DFT results

[DFT (PBEsol)] Ba3SrSn3Si (Cm, #8): net magnetization = 0.00 Bohr magnetons per atom
[DFT (PBE)] KBF4 (P6222): net magnetization = 0.00 Bohr magnetons per atom
[DFT (PBE)] LiSrBiTe (I4/mmm): net magnetization = 0.00 Bohr magnetons per atom
[r2SCAN+U] Bi2CoO2F4 (P-1, #2): net magnetization = 0.00 Bohr magnetons per atom
[DFT (PBEsol)] Y2ZnN2S (R-3m, #166): net magnetization = 0.00 Bohr magnetons per atom
[DFT (r2SCAN)] Ni7Rh4H4 (C2/m, #12): net magnetization = 0.50 Bohr magnetons per atom
[r2SCAN+U] ferric vanadate (C2, #5): net magnetization = 0.00 Bohr magnetons per atom
[DFT (r2SCAN)] MnNi4As2 (P-42_1m, #113): net magnetization = 0.00 Bohr magnetons per atom
[r2SCAN+U] ZnNi2F9 (P1, #1): net magnetization = 0.08 Bohr magnetons per atom
[r2SCAN0] Li2GeO3 (Cmc21): net magnetization = 0.00 Bohr magnetons per atom
[DFT (r2SCAN)] LiMgH2(BH4) (P-42m, #111): net magnetization = 0.00 Bohr magnetons per atom
[DFT (r2SCAN)] TiCoB (P-62m): net magnetization = 0.00 Bohr magnetons per atom
[r2SCAN+rVV10] lithium tetrachlorogallate (I-4, #82): net magnetization = 0.00 Bohr magnetons per atom
[hybrid DFT (HSE06)] MgZnGe2O6 (R3, #146): net magnetization = 0.00 Bohr magnetons per atom
[DFT (r2SCAN)] cubic BaMoO3: net magnetization = 0.00 Bohr magnetons per atom
[r2SCAN+rVV10] HgCdSe2 (P-4m2, #115): net magnetization = 0.00 Bohr magnetons per atom
[DFT (r2SCAN)] SrPtIn3 (I4mm, #107): net magnetization = 0.00 Bohr magnetons per atom
[optB86b-vdW] H3PO2 (P2_1, #4): net magnetization = 0.00 Bohr magnetons per atom
[PBE+U] FeCrO3 (R3c, #161): net magnetization = 0.00 Bohr magnetons per atom
[r2SCAN+rVV10] scheelite-type barium tungstate: net magnetization = 0.00 Bohr magnetons per atom
[DFT (r2SCAN)] WMnFe (Imma, #74): net magnetization = 0.33 Bohr magnetons per atom
[BEEF-vdW] BaMoOsP2 (I-4m2, #119): net magnetization = 0.00 Bohr magnetons per atom
[DFT (r2SCAN)] Rb2LiMoCl6 (R3, #146) (remark: the magnetic order is undecided): net magnetization = 0.10 Bohr magnetons per atom
[DFT (r2SCAN)] La2CI (P6_3/mmc, #194): net magnetization = 0.00 Bohr magnetons per atom